Simulation summary

Rh7Pd (Fm-3m) by r²SCAN → reflection dip wavelength λ_dip 420 nm, R at the reflectance dip 77 %
Cu3AsS4 (P-43m) by r²SCAN → reflection dip wavelength λ_dip 470 nm, R at the reflectance dip 24 %
Ag2AuTe2 (C2/m) by r²SCAN+rVV10 → reflection dip wavelength λ_dip 480 nm, R at the reflectance dip 40 %
TiTaPd2 (P4/mmm) by r²SCAN → reflection dip wavelength λ_dip 420 nm, R at the reflectance dip 43 %
Heusler GdPd2In by r²SCAN → reflection dip wavelength λ_dip 470 nm, R at the reflectance dip 22 %
MgZr2Ni2 (P4/mbm) by r²SCAN → reflection dip wavelength λ_dip 510 nm, R at the reflectance dip 50 %
La3IrS2 (I4/mmm) by r²SCAN+rVV10 → reflection dip wavelength λ_dip 480 nm, R at the reflectance dip 29 %
Mg2Ni2In (C2/c) by r²SCAN → reflection dip wavelength λ_dip 480 nm, R at the reflectance dip 54 %
VMnFe2 (F-43m) by r²SCAN → reflection dip wavelength λ_dip 390 nm, R at the reflectance dip 50 %
YPdCuGa2 (I-4m2) by r²SCAN → reflection dip wavelength λ_dip 450 nm, R at the reflectance dip 32 %
Y2PdAl6Si4 (R-3m) by r²SCAN → reflection dip wavelength λ_dip 480 nm, R at the reflectance dip 46 %
C15 LaMg2 by r²SCAN → reflection dip wavelength λ_dip 720 nm, R at the reflectance dip 66 %
Ir2AuGa2 (P4/mbm) by r²SCAN → reflection dip wavelength λ_dip 670 nm, R at the reflectance dip 55 %
BaMg2Ge2 (P4/nmm) by r²SCAN → reflection dip wavelength λ_dip 660 nm, R at the reflectance dip 34 %
Mg2IrSi2 (C2/m) by r²SCAN → reflection dip wavelength λ_dip 580 nm, R at the reflectance dip 46 %
La2ScRh4P3 (P-4m2) by r²SCAN → reflection dip wavelength λ_dip 520 nm, R at the reflectance dip 43 %
KZn13 (Fm-3c) by r²SCAN → reflection dip wavelength λ_dip 470 nm, R at the reflectance dip 68 %
La3Pt3Bi4 (I-43d) by r²SCAN+rVV10 → reflection dip wavelength λ_dip 440 nm, R at the reflectance dip 43 %
ScMgZnGa (F-43m) by r²SCAN → reflection dip wavelength λ_dip 610 nm, R at the reflectance dip 47 %
WPd2 (Immm) by r²SCAN → reflection dip wavelength λ_dip 520 nm, R at the reflectance dip 54 %
SrGaAl (P-6m2) by r²SCAN → reflection dip wavelength λ_dip 520 nm, R at the reflectance dip 25 %
NbNiCuZn (P4mm) by r²SCAN → reflection dip wavelength λ_dip 480 nm, R at the reflectance dip 41 %
Ca2Zn5Sn (Cmcm) by r²SCAN → reflection dip wavelength λ_dip 440 nm, R at the reflectance dip 52 %
Pr2Pt2In (P4/mbm) by r²SCAN → reflection dip wavelength λ_dip 540 nm, R at the reflectance dip 46 %